Within r2SCAN+rVV10, cubic BaCl2 is found to have a shear modulus of 13 GPa and a Young's modulus of elasticity of 36 GPa.